Calculated properties

cubic sodium trifluorozincate (space group Im-3, cubic) / r2SCAN / volume of the unit cell: 475.6 Å³ / number of atoms in the cell: 40
trigonal S1 Se1 Zn2 (space group P3m1, trigonal) / PET-OMAD-S (machine-learned potential) / volume of the unit cell: 83.05 Å³ / number of formula units Z: 1
LiYAsH (space group P4/nmm) / r2SCAN / volume of the unit cell: 124.0 Å³ / number of atoms in the cell: 8
CaCrF6 (space group Fm-3m) / vdW-DF-C09 / volume of the unit cell (Z = 4): 535.6 Å³
monoclinic Ta1 W6 (space group C2/m, monoclinic) / r2SCAN / volume of the unit cell: 226.9 Å³ / number of atoms in the cell: 14
K2Li2SnTe4 (space group C222) / PBEsol / volume of the unit cell: 602.7 Å³ / number of formula units Z: 2 / volume per atom: 33.48 Å³
hexagonal H1 S1 Sc1 (space group P-6m2, hexagonal) / HSEsol / volume of the unit cell: 36.11 Å³ / number of atoms in the cell: 3
tetragonal bismuth(III) oxychloride / MACE-MPA-0+D3(BJ) (machine-learned potential) / volume of the unit cell (6 atoms): 111.5 Å³
orthorhombic Mo2 Ta1 W3 (space group Cmm2, orthorhombic) / PBEsol / volume of the unit cell: 189.9 Å³ / number of formula units Z: 2 / volume per atom: 15.83 Å³
GeSi3 (space group Pmn21) / SevenNet-l3i5 (machine-learned potential) / volume of the unit cell (8 atoms): 169.6 Å³
tetragonal rutile tin(IV) oxide / HSE06 / volume of the unit cell: 72.06 Å³ / number of atoms in the cell: 6
rhombohedral Na1 Rh1 S2 (space group R-3m, rhombohedral) / r2SCAN / volume of the unit cell (hexagonal axes, Z = 3): 254.4 Å³ / volume per atom: 21.20 Å³
tetragonal Hg1 Pb6 Se7 (space group I4/mmm, tetragonal) / HSE06 / volume of the unit cell: 805.7 Å³ / number of atoms in the cell: 28 / volume per atom: 28.78 Å³
cubic Ge1 Ir1 (space group P2_13, cubic) / PBEsol / volume of the unit cell: 115.1 Å³ / number of formula units Z: 4 / volume per atom: 14.39 Å³
orthorhombic Ge1 O3 Y1 (space group Pnma, orthorhombic) / r2SCAN / volume of the unit cell (40 atoms): 567.2 Å³
Rb2BaNb2O7 (space group C2/m) / r2SCAN / volume of the unit cell: 372.0 Å³ / number of formula units Z: 2
trigonal In7 Sn2 (space group P-31m, trigonal) / OFR2 / volume of the unit cell (Z = 1): 231.8 Å³ / volume per atom: 25.76 Å³
tetragonal Li1 S2 Y1 (space group I4_1/amd, tetragonal) / PBEsol / volume of the unit cell: 317.5 Å³ / number of formula units Z: 4
cuprite-type disilver oxide / PBE / volume of the unit cell: 111.3 Å³ / number of formula units Z: 2
cubic Mo1 Ta1 W2 (space group Fm-3m, cubic) / HSE06 / volume of the unit cell (Z = 4): 258.6 Å³
orthorhombic calcium carbonate (space group Pnma, orthorhombic) / SevenNet-0+D3(BJ) (machine-learned potential) / volume of the unit cell: 251.0 Å³ / number of formula units Z: 4
rhombohedral Se4 Y3 (space group R-3m, rhombohedral) / rVV10 / volume of the unit cell (hexagonal axes, 21 atoms): 577.7 Å³
pyrite-type germanium(IV) oxide / PBEsol / volume of the unit cell: 104.5 Å³ / number of atoms in the cell: 12
EuGe2-type calcium disilicide / LAK / volume of the unit cell: 64.97 Å³ / number of formula units Z: 1
chalcopyrite copper aluminium disulphide (space group I-42d, tetragonal) / r²SCAN+rVV10 / volume of the unit cell (Z = 4): 290.4 Å³
hexagonal ordered Hf0.5Ti0.5N (space group P-6m2, hexagonal) / r2SCAN / volume of the unit cell (4 atoms): 42.27 Å³
trigonal Ag2 As2 Ca1 Sr1 (space group P-3m1, trigonal) / LDA / volume of the unit cell: 133.1 Å³ / number of formula units Z: 1
orthorhombic Ba2 Ni1 P1 (space group Cmcm, orthorhombic) / r2SCAN / volume of the unit cell (16 atoms): 416.3 Å³
monoclinic Co1 Dy2 O6 Tc1 (space group P2_1/c, monoclinic) / r2SCAN / volume of the unit cell: 227.8 Å³ / number of formula units Z: 2 / volume per atom: 11.39 Å³
orthorhombic O5 Sr4 Zn1 (space group Pca2_1, orthorhombic) / r2SCAN / volume of the unit cell: 648.0 Å³ / number of formula units Z: 4
Ni3Pt7 (space group P-1) / r2SCAN / volume of the unit cell: 283.2 Å³ / number of formula units Z: 2 / volume per atom: 14.16 Å³
rocksalt lanthanum monoantimonide (space group Fm-3m, cubic) / r²SCAN+rVV10 / volume of the unit cell (8 atoms): 278.7 Å³